{"formula": "W2Mn5AlB2", "sg": "P4/mbm", "xc": "DFT-r2SCAN", "formation energy per atom [eV per atom]": -0.16}
{"formula": "FeHf2In", "sg": "P4/mmm", "xc": "MACE-MPA-0 (machine-learned potential)", "formation energy per atom [eV per atom]": -0.21}